Simulation summary

* ordered CuIn0.5Al0.5O2 in P-3m1: DFT-PBEsol conventional cell volume (8 atoms) 93.41 Å³
* ZrNiGa in P63/mmc: DFT (r2SCAN) unit-cell volume (Z = 2) 95.16 Å³, volume per atom 15.86 Å³